First-principles data

When monoclinic Al1 B1 In1 P3 [Cm, monoclinic] is calculated with PET-OMAD-S (machine-learned potential), the G_H is 48.42 GPa, the E_VRH is 123.5 GPa, the ν_H is 0.275, the Vickers hardness (empirical model) is 7.311 GPa, the longitudinal acoustic velocity (polycrystalline average) is 6.495 km/s and the isotropic aggregate V_S is 3.617 km/s.